DFT results

GaSe (#194) | hybrid DFT (HSE06) (remark: doubtful: it includes the strain energy of another functional's geometry) | energy relative to the I4/mmm structure 103.1 meV/atom